Simulation summary

Cs2UF6 in Immm
functional: r2SCAN+U
300 K effective density of valence-band states NV: 1e+21 per cm³
valence-band separation Ev1 − Ev2 within the VBM spin channel: 0.20 eV